{"compound": "Al2Ni2Co4Nb3Ti", "space_group": "Cm", "method": "DFT (r2SCAN)", "unit cell volume [Å³]": 313.7, "number of formula units Z": 2}